First-principles data

Task: estimate the r2SCAN+rVV10 result for the SiO2(110) (I-42d)/CuInS2(101) interface.
Answer: shortest nearest-neighbor distance across the interface 2.01 Å

Task: estimate the r²SCAN result for Nb14FeIr in P4/mmm.
Answer: Nb 4d PDOS at EF (states/eV/Nb atom) 0.70, Fe 3d PDOS at EF (states/eV/Fe atom) 0.86 and Ir 5d PDOS at EF (states/eV/Ir atom) 0.36

Task: estimate the r²SCAN result for the Sc2Co3Al9(1 1 -1) surface in C2/c (NSP calculation).
Answer: surface energy per unit area 2.02 J/m²

Q: What does r²SCAN give for Hf2AuAl3 in R-3m?
A: The real part of the dielectric function at 633 nm is 2.3 and the ε″(633 nm) is 20.

Q: What does r²SCAN give for BiAuO2 in P21/m?
A: The average QTAIM atomic volume of Bi is 19.8 Å^3, the average QTAIM atomic volume of Au is 25.4 Å^3 and the average QTAIM atomic volume of O is 12.5 Å^3.

Task: estimate the vdW-DF-cx result for NbNi2 in Immm ((001) plane strained biaxially by +3.6%).
Answer: density of states within about 0.2 eV of the Fermi energy 0.749 states/eV per atom, mean Fermi speed 3.764 10⁵ m/s, elastic strain energy 37.08 meV atom⁻¹ and ⟨σ∥⟩ (tension positive) 12.79 GPa

Task: estimate the PBEsol result for a zinc-for-palladium substitution (site 2 of 7) in Pt3Pd13 in Amm2 (1 in every 26 substituted).
Answer: substitution energy -1.45 eV

Task: estimate the strained cells' levels (r2SCAN, without spin-orbit coupling) result for AgGaSnSe4 in I-4.
Answer: DP constant for holes 1.6 eV

Q: What does r2SCAN+U give for Ba3NiOs2O9 in P-3m1?
A: The formation enthalpy is -2.17 eV/atom.

Q: What does optB86b-vdW give for Mn substituting for In in Ni3In in Pm-3m (1 in 8) (remark: doubtful: it includes the strain energy of another functional's geometry)?
A: The substitution energy is 0.11 eV.

Q: What does HSE06+SOC give for CB electrons in ZrTi2Ni2Pd2As4 in Pm?
A: The thermoelectric power at 900 K and a carrier density of 1e+18 cm⁻³ is 1 μV/K, the thermoelectric power at 900 K and a carrier density of 1e+19 cm⁻³ is 0 μV/K, the thermoelectric power at 900 K and a carrier density of 1e+20 cm⁻³ is -7 μV/K and the thermoelectric power at 900 K and a carrier density of 1e+21 cm⁻³ is -49 μV/K.

Q: What does r²SCAN give for Rh3PbBiS2 in R-3m (remark: with spin-orbit coupling)?
A: The ΔE vs. competing phases is 43 meV atom⁻¹.

Task: estimate the r2SCAN+rVV10 result for C21H30CuF6Sb in R3.
Answer: electron band mass 3.80 m_e

Q: What does r2SCAN+rVV10 give for Mg2CdTeSe2 in Cmc21?
A: The maximum phonon frequency is 318 cm-1, the maximum longitudinal phonon frequency at the Gamma point is 318 cm-1, the mean phonon frequency is 160 cm-1, the Debye characteristic temperature from the first moment of the phonon spectrum is 306 K, the widest gap in the phonon density of states is 63 cm-1 and the zero-point energy (ZPE) is 29.7 meV atom⁻¹.

Q: What does r2SCAN+rVV10 give for ZnTiSb2O6 in P21/c?
A: The formation enthalpy is -2.00 eV/atom.

Task: estimate the r²SCAN result for Sr2Al(CO3)F5 in P21/c.
Answer: shear modulus G 31.5 GPa, Young modulus 81.7 GPa, Poisson ratio 0.30, density ρ 3.85 g/cm3, B 64.9 GPa and AU 1.4
Experimentally, it has a density of 3.86 g/cm³ (stenonite, monoclinic).

Task: estimate the r2SCAN+U+rVV10 result for Sn2W3Cl14 in P1.
Answer: formation enthalpy -1.03 eV/atom

Q: What does r2SCAN+U+rVV10 give for KTl2CrCl6 in P21/c?
A: The formation enthalpy is -1.49 eV/atom.

Task: estimate the r2SCAN+SOC result for ZnIn2GeN4 in I-42m (remark: The undoped crystal's own electrons and holes change the coefficient by 10 μV/K or more up to 10¹⁹ per cm³ at 900 K, and the second set's often at heavier doping and lower temperature too. Those values hang on the gap, and on giving electrons and holes the same relaxation time. r2SCAN usually makes a gap too narrow. HSE06 gives these bands a gap of 1.54 eV).
Answer: intrinsic a-axis conductivity per unit relaxation time (σa/τ) at T = 600 K 0.0042 ×10¹⁸ per Ω m s, intrinsic a-axis conductivity per unit relaxation time (σa/τ) at T = 900 K 0.099 ×10¹⁸ per Ω m s, intrinsic σ/τ along c at 600 K 0.0039 ×10¹⁸ per Ω m s and intrinsic σ/τ along c at 900 K 0.092 ×10¹⁸ per Ω m s

Q: What does r2SCAN+rVV10 with HSE06 band edges give for a Zr3AlN(001) contact to Zn2SnO4(010) [spinel (110)] (remark: this method failed a lab check: a barrier's change between two metals on one substrate)?
A: The n-type Schottky barrier height is -0.115 eV and the p-type Schottky barrier height is 2.93 eV.

Task: estimate the r2SCAN with HSE06 band edges result for an interstitial hydrogen atom in R-niobium pentoxide (growth conditions most conducive to defect formation) (remark: further charges may be stable).
Answer: energy of formation for net charge +1 with the electron chemical potential at the VBM -2.50 eV and energy of formation for net charge -1 with the electron chemical potential at the VBM 4.58 eV

Q: What does r²SCAN give for HoYN2 in R-3m (remark: 4f levels left out)?
A: The E_hull is 2 meV atom⁻¹ and the density ρ is 8.09 g/cm3.

Q: What does r2SCAN+rVV10 give for ZnAl2TeSe3 in P1 (at 600 K)?
A: The single-grain lattice thermal conductivity κl (a axis, 100 nm grain) is 2.4 W/(m·K), the phonon thermal conductivity in the b direction inside one 100 nm grain is 2.3 W/(m·K) and the κL ∥ c (within one 100 nm grain) is 2.7 W/(m·K).

Task: estimate the r²SCAN result for Y2RuPdGa4 in Amm2.
Answer: zz component of the Ru electric-field-gradient tensor in its principal axis system -2.43 ×10²¹ V/m², Ru quadrupolar asymmetry parameter ηQ 0.14, Ru quadrupolar coupling magnitude 27.1 MHz, Ru NQR frequency ν_NQR (highest line) 8.08 MHz, zz component of the Pd electric-field-gradient tensor in its principal axis system 6.69 ×10²¹ V/m² and Pd quadrupolar asymmetry parameter ηQ 0.64

Task: estimate the r2SCAN+rVV10 shifted to the HSE06 gap result for UO2(O2)·4H2O in C2/c.
Answer: long-wavelength refractive index 1.68, electronic dielectric constant 2.82, index of refraction n for 589 nm light 1.71, birefringence in the long-wavelength limit 0.109, birefringence at 589 nm 0.132 and Abbe no. 33
Measurements on it find a refractive index of 1.555 (studtite, at 589 nm, middle principal value).

Q: What does r²SCAN give for LaRhCuGa2 in P4/nmm?
A: The electronic DOS at the Fermi energy is 0.74 per eV per atom.

Q: What does r²SCAN give for Pd6GaAl in P4/mmm?
A: The zz component of the Ga electric-field-gradient tensor in its principal axis system is 0.35 ×10²¹ V/m², the Ga quadrupolar asymmetry parameter ηQ is 0.00, the Ga quadrupolar coupling magnitude is 1.45 MHz, the Ga NQR frequency ν_NQR (highest line) is 0.723 MHz, the zz component of the Al electric-field-gradient tensor in its principal axis system is -0.12 ×10²¹ V/m² and the Al quadrupolar asymmetry parameter ηQ is 0.00.

Q: What does r2SCAN+U give for MnZrSnO6 in P42nm?
A: The shear modulus G is 104 GPa, the Young modulus is 268 GPa, the Poisson ratio is 0.29, the density ρ is 5.84 g/cm3, the B is 213 GPa and the AU is 1.5.

Task: estimate the r²SCAN result for Ca2GaSn2 in P4/mbm.
Answer: electronic DOS at the Fermi energy 0.43 per eV per atom

Task: estimate the HSE06+SOC result for holes in BaSeF6 in R-3m.
Answer: thermoelectric power at 900 K and a carrier density of 1e+18 cm⁻³ 798 μV/K, thermoelectric power at 900 K and a carrier density of 1e+19 cm⁻³ 600 μV/K, thermoelectric power at 900 K and a carrier density of 1e+20 cm⁻³ 402 μV/K and thermoelectric power at 900 K and a carrier density of 1e+21 cm⁻³ 205 μV/K

Q: What does HSE06 give for the (001) surface of Co2(SeO3)F2 in Pnma (ending in Se over 2 O (out of O2F2), 2 F (out of O2F2), O and 4 Co, from the bulk band edges)?
A: The surface ionization energy is 7.26 eV.

Q: What does r2SCAN+U+rVV10 give for KVAsI6 in P312?
A: The electron effective mass mn* (density of states) is 3.8 m_e, the effective density of states in the conduction band at 300 K is 1.9e+20 cm⁻³, the separation between the lowest conduction band and the next one of the same spin is 0.01 eV, the effective mass of holes is 7.9 m_e, the density of states effective mass of holes is 9.1 m_e and the Nv at 300 K is 6.9e+20 cm⁻³.